{"formula": "CCo2MgNi", "sg": "P4/mmm, tetragonal", "case": "compare: mixture", "xc": "RPBE", "volume in RPBE [Å³ per atom]": 11.08, "formation energy in RPBE [eV per atom]": -0.058, "largest moment on an atom in RPBE [μB]": 0.00}